{"compound": "Co12Cu3Pd", "space_group": "P-6m2", "method": "PET-OMat-S (machine-learned potential)", "cell volume [Å³]": 181.5, "number of atoms in the cell": 16}
{"compound": "CrFeGaC", "space_group": "P-3m1", "method": "DFT-r2SCAN", "volume of the conventional unit cell (8 atoms) [Å³]": 90.80}